DFT results

At the r2SCAN+rVV10 level, Cs2 I6 K1 Pu1 in Fm-3m shows a ΔE_hull of 51 meV per atom, an energy of cohesion of 3.10 eV/atom and a D_calc of 4.30 g/cm3.
According to r2SCAN+D3(BJ), a Ga(In) center (next to 1 In and 11 Pd) in In3 Pd13 in Amm2 (1 of 6 replaced) (remark: doubtful: it includes the strain energy of another functional's geometry) has an energy of substitution of 0.0 eV.
At the r2SCAN level, the (1-10) surface of LaBN2 in P-1 (ending in half a plane of N over B) shows an ESS − EV (filled surface states) of 0.43 eV, an unoccupied surface-state depth (Ec − Ess) of 0.51 eV and an average surface stress (fxx + fyy)/2 (positive in tension) of -0.1 N/m.
At the r2SCAN+rVV10 level, ZrAl3 (001) on PbCl2 (100) (remark: this method failed a lab check: work of separation) shows an interfacial work of separation of 0.94 J m-2.
At the r2SCAN level, Nb6WMn in I4/mmm shows an electronic density of states at the Fermi level N(EF) of 0.99 per eV per atom.
At the r2SCAN level, F1 Sn3 Sr5 in I4/mcm shows a nearest-neighbour Sr–F distance of 2.51 angstrom, a dNN(Sn–Sn) of 2.93 angstrom and a nearest-neighbour Sr–Sn distance of 3.42 angstrom.
According to r2SCAN, ordered PtSe0.25S0.75 in I-42m has a conduction-band effective mass of 0.95 m_0.
At the r2SCAN+rVV10 with HSE06 band edges level, C2/m ZnV2O6(001) on Pmmn CrSBr(001) shows a hole barrier from ZnV2O6 into CrSBr of -0.64 eV and an electron barrier from CrSBr into ZnV2O6 of 1.21 eV.
According to r2SCAN, Ga2 Sn1 Sr5 in I4/mcm has an E_f of -0.5 eV/atom.
At the r2SCAN level, Ca3 Ge1 N3 in R-3 shows a centroid of the Ca-projected phonon DOS of 217 cm⁻¹, a centroid of the Ge-projected phonon DOS of 248 cm⁻¹ and a centroid of the N-projected phonon DOS of 428 cm⁻¹.
According to r2SCAN, a random alloy of CaAl0.4Ga3.6O7 in C2/c has a mean first-shell distance R for Al–O pairs of 1.77 angstrom and a mean first-shell distance R for Ga–O pairs of 1.84 angstrom.
According to r2SCAN, Bi2 Li6 O7 in P2_1/c has a mean Li Bader volume of 3.3 Å^3, a mean Bi Bader volume of 14.9 Å^3 and a mean O Bader volume of 17.4 Å^3.